DFT results

| Formula | Space group | Method | N(EF) with SOC [per eV per atom] | Cohesive energy Ec including the spin-orbit interaction [eV per atom] |
|---|---|---|---|---|
| LuTaB4 | Immm | r2SCAN meta-GGA | 0.11 | 6.92 |